Calculated properties

1. monoclinic sodium selenite (Na2SeO3) (space group No. 14): r2SCAN conventional cell volume (24 atoms) 329.5 Å³
2. zinc blende SiGe: r2SCAN cell volume 170.5 Å³, number of formula units Z 4, volume per atom 21.32 Å³
3. hexagonal cesium cadmium chloride (CsCdCl3) (space group No. 194): PET-MAD-S 1.6 (machine-learned potential) volume of the unit cell 306.1 Å³, number of formula units Z 2
4. orthorhombic SrIr2B2 (space group No. 70): r2SCAN+SOC unit cell volume (40 atoms) 610.4 Å³, volume per atom 15.26 Å³
5. triclinic Li4SnSiS6 (space group No. 1): PET-OMAD-S (machine-learned potential) conventional cell volume 244.7 Å³, number of formula units Z 1
6. rhombohedral Pt2Ga3 (space group No. 166): r2SCAN+rVV10 cell volume V (hexagonal axes, 15 atoms) 228.3 Å³, volume per atom 15.22 Å³
7. orthorhombic Hf3TiN4 (space group No. 47): AM05 cell volume 87.76 Å³, number of formula units Z 1
8. rhombohedral LaNi4Al3 (space group No. 166): PBEsol unit cell volume (hexagonal axes) 355.2 Å³, number of formula units Z 3, volume per atom 14.80 Å³
9. cubic BaZrO3 (space group Pm-3m): PBEsol volume of the unit cell (Z = 1) 73.59 Å³
10. Rh2ZrIn (space group I4/mmm): r2SCAN unit-cell volume (Z = 2) 135.0 Å³
11. Li3Mn2SnAs (space group P4mm): r2SCAN unit cell volume (7 atoms) 124.1 Å³
12. W4PtGaS8 (space group F-43m): r2SCAN-L unit cell volume (Z = 4) 1031 Å³
13. trigonal TaZrMoS6 (space group No. 156): rVV10 volume of the unit cell 182.6 Å³, number of formula units Z 1
14. LiIn2BiSe2 (space group I-4m2): LDA unit-cell volume 343.3 Å³, number of atoms in the cell 12, volume per atom 28.61 Å³
15. Ga5BAs6 (space group Pm): LDA cell volume 248.1 Å³, number of formula units Z 1
16. CaLa3Fe (space group Pm-3m): r2SCAN volume of the unit cell 173.7 Å³, number of atoms in the cell 5
17. rhombohedral GaAl4PAs4 (space group No. 160): MACE-MPA-0 (machine-learned potential) unit cell volume (hexagonal axes) 685.3 Å³, number of atoms in the cell 30
18. monoclinic Cd5STe4 (space group No. 12): PET-MAD-S 1.6 (machine-learned potential) cell volume V 535.5 Å³, number of formula units Z 2
19. tetragonal CaCuAsN (space group No. 129): HSE03 volume of the conventional unit cell (8 atoms) 126.4 Å³
20. trigonal Cd6S5Se (space group No. 156): PBEsol conventional cell volume 304.3 Å³, number of atoms in the cell 12, volume per atom 25.36 Å³
21. CoPdPAs (space group Pmm2): r2SCAN unit cell volume 116.0 Å³, number of atoms in the cell 8
22. trigonal CrWMo2C2N2 (space group No. 164): MACE-MPA-0 (machine-learned potential) volume of the unit cell (Z = 2) 155.6 Å³
23. BaY2ZnO5 (space group Pnma): r2SCAN0 volume of the unit cell (Z = 4) 491.4 Å³, volume per atom 13.65 Å³
24. zinc blende gallium phosphide: GFN1-xTB (tight binding) volume of the conventional unit cell 180.2 Å³, number of atoms in the cell 8
25. hexagonal HfPdIn (space group No. 194): PBEsol volume of the unit cell 109.8 Å³, number of formula units Z 2
26. TiTaMo2 (space group Fm-3m): r2SCAN cell volume 259.0 Å³, number of atoms in the cell 16
27. tetragonal TaVRu2 (space group No. 123): PBEsol volume of the conventional unit cell 57.37 Å³, number of atoms in the cell 4, volume per atom 14.34 Å³
28. triclinic CdInAlSe3Te (space group No. 1): PET-OMat-S (machine-learned potential) volume of the unit cell (Z = 1) 211.0 Å³, volume per atom 30.14 Å³
29. Pd3Pt9Al4 (space group Amm2): r2SCAN volume of the unit cell 470.0 Å³, number of atoms in the cell 32
30. trigonal W3Mo3Al2C4 (space group No. 164): HISS unit cell volume 146.0 Å³, number of formula units Z 1, volume per atom 12.17 Å³
31. orthorhombic CsHO (space group No. 36): MACE-MPA-0 (machine-learned potential) conventional cell volume (12 atoms) 244.1 Å³
32. trigonal Cs3RbK2As2 (space group No. 156): r2SCAN cell volume (8 atoms) 348.9 Å³